Simulation summary

At the optB88-vdW level, trigonal TaWSSe3 [P3m1] shows a lowest optical phonon frequency at Γ (imaginary shown as negative) of 21.04 1/cm.
At the r²SCAN level, trigonal AgTeF6 [P-31c] shows a silver electric field gradient (Vzz) of -1.96 ×10²¹ V/m², an Ag-site field-gradient asymmetry parameter of 0.00, a tellurium electric field gradient (Vzz) of -0.41 ×10²¹ V/m², a Te-site field-gradient asymmetry parameter of 0.00, a fluorine electric field gradient (Vzz) of 16.9 ×10²¹ V/m² and a F-site field-gradient asymmetry parameter of 0.05.
At the r²SCAN level, K3NdSi2O7 [P63/mcm] shows an atomic volume of 16.5 Å3/atom.
At the r2SCAN+D3(BJ) level, monoclinic ordered In1.5Al0.5S3 [Cm] ([100], [010] shear strain component = +3.6%) (remark: doubtful: the cells may differ in a second way, such as a distortion that only some of them made, so their differences needn't come from the stated change) shows a lowest optical phonon frequency at Γ (imaginary shown as negative) of 20.76 1/cm.
According to r2SCAN with HSE06 band edges, the Se_S defect in monoclinic Cu2CdSnSe3S [Cm] (in the growth environment that most promotes this defect) has a formation energy with the Fermi level at midgap of -0.06 eV.
According to r2SCAN+rVV10, amorphous Si72H22N6 at 1.981 g/cm³ (remark: a learned potential made the glass; this method failed its lab check; its conductivities tend to be low) has an Allen-Feldman thermal conductivity at 100 K of 0.325 W/(m K), an Allen-Feldman thermal conductivity at 150 K of 0.419 W/(m K), an Allen-Feldman thermal conductivity at 200 K of 0.473 W/(m K), an Allen-Feldman thermal conductivity at 250 K of 0.506 W/(m K), an Allen-Feldman thermal conductivity at 400 K of 0.550 W/(m K) and an Allen-Feldman thermal conductivity at 500 K of 0.562 W/(m K).
According to HSE06, a (10-10)-oriented surface of hexagonal Sc3RhAl3Sn2 [P-62m] (18.0 Å slab) has a calculated electronic band gap of 0.00 eV.
At the r2SCAN with HSE06 band edges level, the As_i defect in monoclinic Al7BN8 [Cm] (in the growth environment that most promotes this defect) shows an E_f(q = -1, EF = E_VBM) of 9.49 eV and an E_f(q = -2, EF = E_VBM) of 13.88 eV.
At the r2SCAN+U level, orthorhombic Ni2PdNpO8 [Cmmm] shows a formation energy of -1.43 eV atom⁻¹.
According to r²SCAN, tetragonal LaPt2Ga2 [I4/mmm] has an unscreened intraband plasma energy of 5.73 eV, a first (lowest) plasmon energy of 13.34 eV, a negative of the ratio of the real to the imaginary part of the permittivity at 633 nm of 0.58, a total solar absorptance of an opaque surface of 36 %, a fraction of daylight transmitted by a 10-nm-thick film of 47 % and an energy width ΔE of the hyperbolic window of 0.00 eV.
At the r2SCAN+rVV10 level, non-crystalline Al0.61Zr0.31Hf0.08O1.7 (remark: a learned potential made the glass) shows a Cahill-Pohl minimum thermal conductivity at room temperature of 1.2 W/(m K), a Cahill-Pohl minimum thermal conductivity at high temperature of 1.5 W/(m K), a longitudinal sound velocity of 6.46 km s⁻¹ and a shear sound velocity of 3.46 km s⁻¹.
At the GGA-PBEsol level, vacancy-ordered double perovskite rubidium hexabromoplatinate shows a lowest optical phonon frequency at Γ (imaginary shown as negative) of 20.69 1/cm.
At the r2SCAN+U level, orthorhombic LaCr2AmO6 [Pmc21] shows a formation energy relative to the convex hull of 5 meV/atom, a crystallographic density Dx of 8.31 g cm⁻³ and a SOC-corrected formation energy of -3.057 eV atom⁻¹.
According to r2SCAN+U, orthorhombic SnVO4 [Cmmm] (evaluated at temperature T = 300 K) has a median phonon mean free path for heat conduction of 34 nm, a median velocity of the phonons responsible for heat conduction of 4.1 km s⁻¹ and a median phonon scattering time for heat-carrying modes of 7.7 ps.
According to PET-OMat-S (machine-learned potential), rhombohedral Ru2Pt3 [R-3m] (biaxially strained by +2.4% in the (0001) plane, cell otherwise fixed) has a lowest optical phonon frequency at Γ (imaginary shown as negative) of 47.33 1/cm.
According to LDA, monoclinic Pb3O2Br2 [C2/m] (remark: doubtful: it includes the strain energy of another functional's geometry) has a formation energy of -1.16 eV atom⁻¹. As measured, Pb3O2Br2 (Pnma) has a formation enthalpy of -738.06 kJ/mol, or -1.0928 eV/atom.
According to rev-vdW-DF2, B2 YZn [Pm-3m] has a bulk modulus B of 63 GPa. As measured, YZn (Pm-3m) has a bulk modulus of 62 GPa.
According to HSE06, monoclinic Sr6FeIr2O12 [C2/m] has a calculated single-spin-channel band gap of 3.86 eV.
According to r2SCAN+SOC, monoclinic Y6C2NO3 [C2/m] (under an applied pressure of 2 GPa) has an atomic volume of 14.7 Å3/atom.
According to DD-r2SCANH, orthorhombic CH3SiNO [Pnma] has a calculated electronic band gap of 9.40 eV.
At the r²SCAN level, tetragonal TaCoNi2 [P4/mmm] shows a bulk modulus B of 252 GPa.
According to r²SCAN, rhombohedral Ag6ClF7 [R3] has a modulus of elasticity in shear of 9.2 GPa, a modulus of elasticity of 26.1 GPa, a Poisson ratio of 0.42, a crystallographic density Dx of 6.25 g cm⁻³, a bulk modulus of 54.9 GPa and a universal anisotropy index A^U of 0.32.
At the r²SCAN level, monoclinic InIrO4 [P2/c] shows an In 5s orbital occupancy per atom of 0.5, an In 5s-band center vs. EF (occupied states) of -6.26 eV, an In 5p orbital occupancy per atom of 0.7, an In 5p-band center vs. EF (occupied states) of -4.97 eV, an Ir 5d orbital occupancy per atom of 6.4 and an Ir 5d-band center vs. EF (occupied states) of -4.31 eV.
At the r²SCAN level, orthorhombic Y2Au5Si3 [Cmc21] shows a DOS at the Fermi level (SOC included) of 0.24 per eV per atom.
According to r2SCAN+rVV10 shifted to the HSE06 gap, monoclinic Tl3Bi2NpSe6 [C2/m] has a calculated absorption onset relative to the band gap of 0.45 eV, a photon energy hν at the 10 per micron onset of direct absorption of 2.26 eV, a direct-transition absorption coefficient α(589 nm) of 6.4 per μm and a theoretical maximum power conversion efficiency of a 0.5 μm thick solar cell from direct absorption of 21.1 %.
According to r²SCAN, monoclinic Ba2Ge2Si [C2/m] has a formation energy of -0.55 eV atom⁻¹.
According to r²SCAN, orthorhombic Ti2WSi6 [C222] has a dip position in the reflection spectrum of 630 nm and a reflectance R(λ_dip) of 43 %.
At the r²SCAN level, monoclinic CuGe2Sb3 [Cc] (under an applied pressure of 1 GPa) shows a unit cell dimension a of 7.369 Å, a lattice constant b of 12.77 Å, a c lattice constant of 7.369 Å, a crystallographic density Dx of 5.830 g cm⁻³, a mean nearest-neighbor separation of 2.543 Å and a mean distance d_avg of the 4 nearest atoms from the Sb site of 2.610 Å.
According to r2SCAN+rVV10 with HSE06 band edges, Te on Cd's site in Cd3Te2Se [Cc] (site 4a at 0.0 0.24 0.52) has a double acceptor level (-/2-) above Ev of 1.39 eV and a double acceptor level (-/2-) below Ec of 0.08 eV.
At the HSE06 level, CoPd2S2 [Ibam] shows a calculated electronic band gap of 0.00 eV.
At the r2SCAN+rVV10 level, a film of YAg (111) on CaMg2Sb2 (10-11) shows a shortest interatomic distance across the interface of 2.64 Å and an interface dipole of 0.25 eV.
At the r2SCAN+rVV10 level, NaH2AsO4·H2O [P21/m] shows a u_rms(As) along a at 298 K of 0.114 Å, an rms displacement u_rms of As along [010] at T = 298 K of 0.103 Å, a root mean square atomic displacement (As, ∥ c, 298 K) of 0.100 Å, a u_rms(O) along a at 298 K of 0.142 Å, an rms displacement u_rms of O along [010] at T = 298 K of 0.134 Å and a root mean square atomic displacement (O, ∥ c, 298 K) of 0.128 Å.